Simulation summary

r2SCAN meta-GGA predicts that Cd2InN (P63/mmc) has an electronic density of states near the Fermi level (within about 0.2 eV) of 0.412 states/eV per atom.
r2SCAN meta-GGA predicts that RbK₂TcO₄ (I4̄2m) has a m* of holes parallel to the (001) plane of 12 m₀ and a hole effective mass along [001] of 7.0 m₀.
r2SCAN meta-GGA predicts that a (001)-oriented MnP-type RuAs surface (outermost layer As, subsurface Ru) has an azimuthally averaged tensile surface stress of 1.1 N/m.
r2SCAN meta-GGA predicts that YAsO (Imm2) has a compression modulus of 96 GPa.
r2SCAN meta-GGA predicts that a (0001)-oriented Ti₄CrC₅ surface (R3̄m) (outermost layer a half layer of Cr, subsurface C) has a surface relaxation Δz of the outer Cr atoms (relative to the slab center, outward positive) of -0.30 Å.
r2SCAN+rVV10 gives C8H26Br6O4S4Te (P-1) an elastic tensor component C11 of 20.4 GPa, an elastic tensor component C12 of 8.9 GPa, an elastic tensor component C13 of 7.4 GPa, an elastic tensor component C22 of 18.0 GPa, an elastic tensor component C23 of 6.2 GPa and an elastic tensor component C33 of 17.6 GPa.
r2SCAN meta-GGA gives Rb₅Au₂I (I4/mcm) an average Rb Bader charge of 0.67 e, an average Au Bader charge of -1.11 e and an average I Bader charge of -0.97 e.
r2SCAN meta-GGA gives Hf₃Pd₂Al₇ (R3̄m) a calculated bandgap energy of 0.00 eV.
r2SCAN meta-GGA predicts that RaSr2In6O12 (P-6) has a DOS effective mass m_d* of the conduction band of 0.25 m₀, a N_C (300 K) of 3.2e+18 cm^-3, an energy separation between the two lowest conduction bands of 1.55 eV, a hole eff. mass of 5.7 m₀, a valence band DOS mass of 18 m₀ and an effective density of states for holes at T = 300 K of 1.9e+21 cm^-3.
r2SCAN meta-GGA gives DyNi₂P₂ (I4/mmm) a Ni-site V_zz of 1.24 ×10²¹ V/m², a nickel electric field gradient (EFG) asymmetry parameter of 0.00, an abs(C_Q) for Ni of 4.86 MHz, a frequency of the uppermost Ni NQR line of 2.43 MHz, a P-site V_zz of 6.32 ×10²¹ V/m² and a phosphorus electric field gradient (EFG) asymmetry parameter of 0.00.
HSE06 hybrid DFT gives Sr₃In₂Ge₄ (C2/m) a calculated bandgap energy of 0.00 eV.
r2SCAN meta-GGA gives Na₃SiS₃ (P2₁/c) an electron occupation of the 3p subshell per silicon atom of 2.4, an electron occupation of the 3p subshell per sulfur atom of 5.0 and a DOS-weighted average of E − E_VBM over occupied S 3p states of -2.01 eV.
r2SCAN meta-GGA gives 119Sn Mössbauer spectroscopy of MgSn₂O₂(PO₄)₂ (Fdd2) a Sn isomer shift relative to CaSnO₃ or SnO₂ of 0.04 mm/s, an electric quadrupole splitting at the tin nucleus of 1.64 mm/s, a Sn-site V_zz of -19.7 ×10²¹ V/m² and a tin electric field gradient (EFG) asymmetry parameter of 0.19.
r2SCAN meta-GGA predicts that V₃Ni₂N (P4₁32) has a bulk modulus −V(∂P/∂V) of 241 GPa.
r2SCAN+U predicts that Ti₂VO₅ (C2/c) has a maximum local magnetic moment of 2.02 μ_B, a volume magnetization μ_0M of 0.00 T and an energetic preference for ferromagnetism over the lowest-lying alternative ordering of -4 meV per magnetic atom.
HSE06 hybrid DFT predicts that AgGaS2 (P3m1) has a conduction-band effective mass of 0.34 m₀.
r2SCAN meta-GGA predicts that IrGa₅ (I4/mcm) has an elastic tensor component C11 of 157 GPa, an elastic tensor component C12 of 45.2 GPa, an elastic tensor component C13 of 80.4 GPa, an elastic tensor component C33 of 280 GPa, an elastic tensor component C44 of 23.8 GPa and an elastic tensor component C66 of 54.1 GPa.
HSE06+D3 predicts that ZrSeHBr (R3m) has a volume of 19.1 Å³ per atom.
r2SCAN+rVV10 predicts that BiGa₂AlSe₆ (C2/c) has a mean phonon frequency ⟨ω⟩ for Bi atoms of 77 1/cm, a mean phonon frequency ⟨ω⟩ for Ga atoms of 171 1/cm, a mean phonon frequency ⟨ω⟩ for Al atoms of 307 1/cm and a mean phonon frequency ⟨ω⟩ for Se atoms of 139 1/cm.
r2SCAN meta-GGA predicts that BeMg₃Se₄ (I4̄2m) (lattice fixed to that of BeMg₃S₄) has a lowest zone-centre optic mode frequency (negative when imaginary) of 63.94 1/cm, an orientationally averaged electronic relative permittivity ε_r,∞ of 4.694, an isotropically averaged refractive index n(λ → ∞) of 2.167 and a birefringence (n_e − n_o) of -0.004.
r2SCAN meta-GGA predicts that CeCoSi₂ (Cmcm) has an electron occupation of the 5d subshell per cerium atom of 2.6, a centroid of the occupied Ce 5d PDOS (E_F = 0) of -2.82 eV, an electron occupation of the 4f subshell per cerium atom of 1.0, a centroid of the occupied Ce 4f PDOS (E_F = 0) of -0.69 eV, an electron occupation of the 3d subshell per cobalt atom of 8.0 and a centroid of the occupied Co 3d PDOS (E_F = 0) of -1.72 eV.
r2SCAN+rVV10 predicts that AgNb₂Te₄ (Pm) has an electron occupation of the 5p subshell per tellurium atom of 4.2 and a centroid of the occupied Te 5p PDOS (E_F = 0) of -2.95 eV.
r2SCAN meta-GGA gives Ca₂Zn₃Ga₅ (P4̄m2) a lightness (L*) of 82, a CIE 1976 a* coordinate of 1, a b* value of 1 and a CIELAB chroma C* of 1.
TPSS gives BAl₂P₂As (P3m1) (remark: doubtful) a conduction-band effective mass of 0.17 m₀.